* Au₁₂Zn₃In (P4/mmm): r²SCAN CIE L* 82, a* (CIELAB colour) 6, CIE b* 6, CIE 1976 a,b chroma 8
* SrCa₂PN (P4/mmm), conduction-band electrons: HSE06 + SOC largest ratio of power factor to scattering time at room temperature 3.3 ×10¹⁰ W/(m K² s), largest ratio of power factor to scattering time at 600 K 11 ×10¹⁰ W/(m K² s), largest ratio of power factor to scattering time at 900 K 22 ×10¹⁰ W/(m K² s)
* glassy SnAsSe (atomic ratio Sn:As:Se = 13:16:71): r²SCAN (remark: a learned potential made the glass) static relative permittivity εr 11.389
* (110) NiPd₄Al surface (Cmmm), outermost layer a half-occupied layer of Pd, subsurface Ni and, on the other side, outermost layer a half-occupied layer of Pd, subsurface Pd and Al: r²SCAN surface energy γ̄ (mean of top and bottom surfaces) 1.88 J m⁻², average tensile surface stress (τ11 + τ22)/2 1.4 N/m
* La2Pd3AuAl4 (P-4m2): r²SCAN electric field gradient Vzz at La 5.52 ×10²¹ V/m², asymmetry parameter η of the La EFG tensor 0.24, abs(CQ) for La 27.5 MHz, max. NQR freq. (La) 5.86 MHz
* Na₂TeO₄ (Pbcn): r²SCAN average phonon frequency of the Na atoms 200 1/cm, average phonon frequency of the Te atoms 246 1/cm, average phonon frequency of the O atoms 448 1/cm
* (001) GeSi₃ surface (P4̄m2), outermost layer Si, subsurface Si and Si and, on the other side, outermost layer Ge, subsurface Si: r²SCAN surface energy γ̄ (mean of top and bottom surfaces) 1.35 J m⁻², bulk CBM minus lowest unoccupied surface-state energy 0.49 eV, average tensile surface stress (τ11 + τ22)/2 0.6 N/m
* beta-Si₃N₄ (P6₃/m), Hf_Si-O_N complex: r²SCAN (remark: the host may rearrange around Hf_Si–O_N(-1)) metastable acceptor level (0/−1) above Ev 2.95 eV, metastable double acceptor level (−1/−2) above Ev 4.50 eV
* chalcopyrite AgAlSe₂, Ta_Ag, site fraction 1/10: HLE17 cell spin magnetic moment 4.001 Bohr magnetons, maximum local spin moment 2.418 Bohr magnetons
* SrY₃ (P6̄m2): r²SCAN R at λ = 450 nm 56 %, R at λ = 550 nm 57 %, R at λ = 633 nm 54 %, R at λ = 650 nm 54 %
* Ca₃Mn₂(CN₂)₅ (C2/m): r²SCAN+rVV10 volume per atom 12.9 A^3/atom
* NbRhSb (F-43m): r²SCAN ε1 at 633 nm 18, dielectric loss factor ε″ at 633 nm wavelength 5.6
* Au₂SiTe₄ (I4̄2m): r²SCAN+rVV10 heat of formation 0.02 eV/atom
* Na₄VO₄(OH) (Pnma): r²SCAN elastic constant C11 77.2 GPa, elastic constant C12 33.1 GPa, elastic constant C13 30.7 GPa, elastic constant C22 104 GPa, elastic constant C23 31.7 GPa, elastic constant C33 88.7 GPa
* SrCa2PuSe4 (P2/m): r²SCAN+rVV10 electric field gradient Vzz at Sr -0.56 ×10²¹ V/m², asymmetry parameter η of the Sr EFG tensor 0.38, abs(CQ) for Sr 4.14 MHz, max. NQR freq. (Sr) 0.681 MHz
* Cu₃MgFe₄O₁₂ (Im3̄): r²SCAN+U μ_0M_s 0.54 T, spin polarization ratio at the Fermi level 100 %
* (101̄0) SrAg₂Al₃ surface (P6/mmm), outermost layer SrAl, subsurface Ag: r²SCAN work function 3.06 eV
* Nb₄FeP (P4/mcc): r²SCAN fractional change in magnetic moment per fractional change in volume 2.69, K 193 GPa
* LaTiPd₆ (P4/mmm): r²SCAN ε1 at 633 nm 3.0, dielectric loss factor ε″ at 633 nm wavelength 34
* Pd₃Se₈ (R3̄): r²SCAN bulk elastic modulus 62 GPa
* a-FeCoBP (atomic ratio Fe:Co:B:P = 60:8:20:12): r²SCAN (remark: a learned potential made the glass) specific mass 7.05 g/cc
* GeS2 (Fdd2), B substituting for Ge (site 1 of 2), 1 in 12: ωB97X cell spin magnetic moment 1 Bohr magnetons, maximum local spin moment 0.330 Bohr magnetons
* C₈H₁₀F₃N₃O₃ (P1̄): r²SCAN+rVV10 bulk elastic modulus 14 GPa
* YNi₂Ga₂ (I4/mmm): r²SCAN electric field gradient Vzz at Ga -2.17 ×10²¹ V/m², asymmetry parameter η of the Ga EFG tensor 0.00, abs(CQ) for Ga 8.97 MHz, max. NQR freq. (Ga) 4.48 MHz
* (001) orthorhombic NaBF₄ surface, outermost layer F, subsurface NaBF₂: r²SCAN surface energy per unit area 0.18 J m⁻²
* In₄NSb₃ (Pmm2): GGA-PBEsol density of electronic states g(E) within roughly 0.2 eV on either side of the Fermi level 0.144 states/eV per atom
* PtGaO4 (I41md): HSE calculated Eg^dir 0.50 eV
* La₆AsP₃Se₂ (C2), biaxial ε∥ = +0.8%, (100) plane: HISS+SOC volume per atom 28.3 A^3/atom
* CaSnCl4 (C2/m): r²SCAN+rVV10 volume per atom 28.4 A^3/atom
* pyrophanite (MnTiO₃) (R3̄): r²SCAN+U valence-band hole effective mass within the ab plane 9.2 m0, c-axis hole mass mh,c 3.9 m0
* glassy Al₃NO₃, Cl_O, ⟨…⟩ over sites: HSE (remark: this method failed its lab check in oxides; a learned potential made the glass; the carrier often lies away from the defect) donor level (+1/0) above Ev 4.39 eV, donor level (+1/0) below Ec 0.18 eV, acceptor level (0/−1) above Ev 4.11 eV, acceptor level (0/−1) below Ec 0.46 eV, transition level (+1/−1) above Ev 4.25 eV, transition level (+1/−1) below Ec 0.32 eV
* Cs₃CoBr₅ (I4/mcm), neutral Va_Co, Co-rich growth conditions: r²SCAN+U+rVV10 change in net magnetisation -1 Bohr magnetons